Calculated properties

Cmc21 Si2N2O(110) on I4/mmm Ba2ZrO4(110) was studied in r²SCAN+rVV10, where its separation work equals 2.15 J m⁻², its minimum atom–atom distance between film and substrate equals 1.62 Å and its dipole potential step across the interface equals 2.09 eV.
the Ti₃SiC₂(0001)/Y₅Si₃(0001) interface was studied in r²SCAN+rVV10, where its separation work equals 3.33 J m⁻², its minimum atom–atom distance between film and substrate equals 2.50 Å and its work function of Ti₃SiC₂ minus that of Y₅Si₃ equals 2.47 eV.
the NbSi₂(101̄0)/CoAl(110) interface was studied in r²SCAN+rVV10, where its separation work equals 4.06 J m⁻², its minimum atom–atom distance between film and substrate equals 2.17 Å and its work function of NbSi₂ minus that of CoAl equals -0.611 eV.
Within r²SCAN+rVV10, the Mg(0001)/WSi₂(001) interface is found to have a separation work of 2.21 J m⁻², a minimum atom–atom distance between film and substrate of 2.59 Å and a work function of Mg minus that of WSi₂ of -0.780 eV.
Within r²SCAN+rVV10, the Sb₂Te₂Se(0001)/Cd₂GeAs₄(100) interface is found to have a separation work of 0.33 J m⁻², a minimum atom–atom distance between film and substrate of 2.69 Å and a dipole potential step across the interface of -0.49 eV.
the Nd(0001)/monoclinic ZrO₂(110) interface was studied in r²SCAN+rVV10 (remark: this method failed a lab check: work of separation), where its separation work equals 1.74 J m⁻².
the SrNiF₆(112̄0)/Te(101̄0) interface was studied in r²SCAN+rVV10, where its separation work equals 0.49 J m⁻², its minimum atom–atom distance between film and substrate equals 2.67 Å and its dipole potential step across the interface equals 2.45 eV.
the Al(100)/Na₃OCl(100) interface was studied in r²SCAN+rVV10 (remark: this method failed a lab check: work of separation), where its separation work equals 1.29 J m⁻².
the Sb₂Se₃(101)/PbClF(001) interface was studied in r²SCAN+rVV10, where its separation work equals 0.24 J m⁻², its minimum atom–atom distance between film and substrate equals 3.29 Å and its dipole potential step across the interface equals -0.26 eV.
Within r²SCAN+rVV10, the MoSi₂(001)/CaPtO₃(011) interface (remark: this method failed a lab check: work of separation) is found to have a separation work of 4.52 J m⁻².
Within r²SCAN+rVV10, the Ti₂AlC(0001)/RbSmO₂(101̄4) interface, coincidence cell 2 (remark: this method failed a lab check: work of separation) is found to have a separation work of 1.63 J m⁻².
the Al(111)/Y₅Si₃(0001) interface was studied in r²SCAN+rVV10, where its separation work equals 1.93 J m⁻², its minimum atom–atom distance between film and substrate equals 2.56 Å and its work function of Al minus that of Y₅Si₃ equals 1.67 eV.